Simulation summary

SnO (space group Iba2, No. 45) | r2SCAN+rVV10 | unit cell volume (16 atoms): 317.0 Å³
Cs$_{12}$Pb$_{11}$SnBr$_{24}$Cl$_{12}$ (space group C2/m, No. 12) | HSEsol | unit cell volume (120 atoms): 4328 Å³